Simulation summary

compound & space group & theory & result \\
\hline
Hg5Be2Te7 & R-3m & PET-OMat-S (machine-learned potential) & conventional cell volume (hexagonal axes, 42 atoms) 1114 Å³; volume per atom 26.53 Å³ \\
Co$_6$IrPd$_3$ & Pm & SevenNet-0 (machine-learned potential) & volume of the conventional unit cell (Z = 1) 128.6 Å³ \\
C$_{12}$H$_{12}$N$_2$O$_5$ & P$\bar{1}$ & r²SCAN+rVV10 & unit cell volume 569.2 Å³; number of atoms in the cell 62 \\
FeCsSe$_2$ & C2/c & r²SCAN+rVV10 & volume of the unit cell 1978 Å³; number of formula units Z 16; volume per atom 30.91 Å³ \\
NbV3Te8 & P-6m2 & r²SCAN+rVV10 & conventional cell volume 315.5 Å³; number of atoms in the cell 12 \\
CaSn & Cmcm & PET-OMat-S (machine-learned potential) & volume of the unit cell 246.4 Å³; number of atoms in the cell 8 \\
Ga$_2$Fe$_2$La & I4/mmm & HSE06 & cell volume V 196.1 Å³; number of atoms in the cell 10 \\
Mg$_3$SrBaO$_5$ & Imm2 & PBEsol & cell volume 269.7 Å³; number of atoms in the cell 20 \\
wurtzite BeTe & P6$_3$mc & r2SCAN & volume of the unit cell 90.81 Å³; number of formula units Z 2 \\
Be$_2$Zn$_2$K$_2$Si$_3$O$_{11}$ & Imma & r2SCAN & cell volume V 973.6 Å³; number of atoms in the cell 80 \\
Eu2SmAl11 & Immm & PBE+U & cell volume V 577.6 Å³; number of atoms in the cell 28 \\
Ga5Al3As8 & R3m & HSE06 & cell volume (hexagonal axes) 1101 Å³; number of formula units Z 3 \\
AlRbS$_2$ & Ama2 & r2SCAN & cell volume (Z = 4) 506.9 Å³; volume per atom 31.68 Å³ \\
Ruddlesden–Popper Zr$_2$Ba$_3$O$_7$ & - & PBEsol & cell volume (Z = 2) 378.4 Å³; volume per atom 15.77 Å³ \\
MoWCoNi2Si4 & Cm & PET-OMat-S (machine-learned potential) & unit-cell volume 255.6 Å³; number of formula units Z 2 \\
SnAu$_2$Sc & P4/mmm & HISS+SOC & unit cell volume (Z = 1) 77.41 Å³ \\
Ni$_{16}$Mg$_6$Si$_7$ & Fm$\bar{3}$m & r2SCAN & volume of the conventional unit cell (116 atoms) 1407 Å³ \\
Nb$_2$AlLaO$_8$ & C2 & LDA & volume of the unit cell (Z = 2) 297.0 Å³; volume per atom 12.38 Å³ \\
MnCo2TiO6 & R3 & PET-OMat-S (machine-learned potential) & conventional cell volume (hexagonal axes, Z = 3) 309.8 Å³ \\
Co$_2$Ca$_3$O$_5$ & P2/m & r²SCAN+U & unit-cell volume (10 atoms) 129.6 Å³ \\
AlRu$_7$ & P$\bar{6}$m2 & PBEsol & unit cell volume (Z = 1) 107.1 Å³; volume per atom 13.38 Å³ \\
Ir$_3$FeHf$_2$ & Cmmm & PBEsol & cell volume V (12 atoms) 184.4 Å³ \\
Co$_8$PtFe$_2$Mn & Pmm2 & PBEsol & unit cell volume 131.3 Å³; number of atoms in the cell 12 \\
In3GaSe4 & Pm & PBE+D3(BJ) & unit cell volume (16 atoms) 446.2 Å³; volume per atom 27.89 Å³ \\